Computed values

Calculations on W2IrCu (I4/mmm, no. 139) with MS-B86bl yield a unit cell volume (8 atoms) of 114.0 Å³.

With MEAM (force field), we obtain for Ir (P6_3/mmc, no. 194) a cell volume of 56.65 Å³ and a number of atoms in the cell of 4.

Calculations on SiP (Cm) with r2SCAN+rVV10 yield a cell volume V of 164.5 Å³ and a number of formula units Z of 4.

Calculations on HfZr2N2H (P-3m1, no. 164) with r2SCAN+rVV10 yield a cell volume V (6 atoms) of 70.92 Å³ and a volume per atom of 11.82 Å³.

Calculations on CuAlS2 (P-4m2, no. 115) with DFT (LDA) yield a volume of the conventional unit cell of 70.59 Å³ and a number of atoms in the cell of 4.

Calculations on VSi3 (I4/mmm, no. 139) with DFT (LDA) yield a unit cell volume of 100.4 Å³ and a number of formula units Z of 2.

Calculations on NbCo2Zn (Fm-3m, no. 225) with hybrid DFT (HSE06) (remark: doubtful) yield a volume of the unit cell (16 atoms) of 222.7 Å³.

With DFT (r2SCAN), we obtain for anti-La2O3-type Mg3N2 a volume of the unit cell of 57.20 Å³ and a number of atoms in the cell of 5.

With MACE-MPA-0 (machine-learned potential), we obtain for Ba3Be3AsP2H3 (R3, no. 146) a unit cell volume (hexagonal axes) of 653.0 Å³ and a number of atoms in the cell of 36.

With DFT (r2SCAN), we obtain for RuPd2Al3 (P4/mmm) a unit cell volume of 82.92 Å³ and a number of atoms in the cell of 6.

With DFT-PBEsol, we obtain for GeSc2Te4 (R-3m, no. 166) a unit cell volume (hexagonal axes, 21 atoms) of 615.8 Å³ and a volume per atom of 29.32 Å³.

Calculations on Mo2P3 (P-6m2, no. 187) with MACE-MPA-0 (machine-learned potential) yield a cell volume V (5 atoms) of 76.05 Å³ and a volume per atom of 15.21 Å³.